Compound	Symmetry	System	Method	Remark	Result
BaAl2O4	P6322	-0.75% uniaxial strain along [1-100]	DFT-HSE06	-	wavenumber of the lowest-lying optical phonon at the Brillouin zone centre (negative if imaginary) 47.52 1/cm
trigonal Sc₂Pd₃Ga	No. 164	-	DFT-r2SCAN	-	B0 132 GPa
triclinic LuY(BO₃)₂	No. 2	-	r2SCAN0	-	magnetization M 0.0 μB/atom
Sr6GaN5	P63/mcm	(10-11) surface, ending in half a plane of GaN over Sr	DFT-r2SCAN	-	outward relaxation of surface Ga atoms relative to the slab center -0.33 Å; outward relaxation of surface N atoms relative to the slab center -0.22 Å
monoclinic Tl₃Ca₂SbO₆	No. 12	-	r2SCAN + SOC	-	spin-splitting energy ΔE (VB) 0.00 meV; valence-band spin-splitting constant 0.00 eV Å; conduction-band spin splitting Δc 0.00 meV; SOC-induced spin-splitting parameter α (conduction band) 0.00 eV Å
Na3PaNb2N6	C2/m	-	DFT-r2SCAN	-	valence-band separation Ev1 − Ev2 0.24 eV
Zr10RhSb5	I422	-	DFT-r2SCAN	-	Sb 5p orbital occupancy per atom 3.6; centroid of the occupied Sb 5p PDOS (EF = 0) -3.73 eV
monoclinic Ti₁₇O₄₇	No. 10	-	DFT-PBEsol	-	crystallographic density Dx 3.046 g/cm3; avg. NN distance rNN 1.901 Å; a-axis lattice constant 12.31 Å; lattice parameter b 3.798 Å; lattice constant c 18.80 Å; lattice angle β of the conventional cell 103.8 °
scheelite-type RbTcO₄	-	-	DFT-HSE06	-	calculated bandgap energy 4.9 eV
a-(Hf₀.₇₃Si₀.₂₇)O₂	-	-	r2SCAN+rVV10	a learned potential made the glass	k_min(300 K) in the Cahill-Pohl model 0.89 W/m·K; high-T Cahill-Watson-Pohl minimum thermal conductivity 0.99 W/m·K; longitudinal sound speed cL 4.60 km s⁻¹; transverse sound velocity vt 2.45 km s⁻¹
orthorhombic Sc₃FeGa₅	No. 38	-	DFT-r2SCAN	-	average Bader volume of Sc 11.8 Å^3; average Bader volume of Fe 15.8 Å^3; average Bader volume of Ga 20.7 Å^3
monoclinic USnSe₃	No. 11	-	r2SCAN+rVV10	-	electric field gradient (EFG) Vzz at tin nuclei -8.55 ×10²¹ V/m²; asymmetry parameter η of the Sn EFG tensor 0.11